Computed values

compound, space group, theory, first-neighbor distance r(H–O) [Å], first-neighbor distance r(As–O) [Å], first-neighbor distance r(Bi–O) [Å]
Bi2(AsO5)(OH), Cm, r2SCAN, 0.97, 1.71, 2.21